DFT results

[r²SCAN+U] Ti2GdO5 (Pbam): energy separation to the next valence band of the same spin = 0.00 eV
[DFT-r2SCAN] Ru2CeBa3O9 (P63/mmc): energy separation to the next valence band of the same spin = 0.00 eV
[r²SCAN+U+rVV10] InMnKCl4 (P21/m): energy separation to the next valence band of the same spin = 0.01 eV
[DFT-r2SCAN] V2NpLi3S6 (C2/m): energy separation to the next valence band of the same spin = 0.01 eV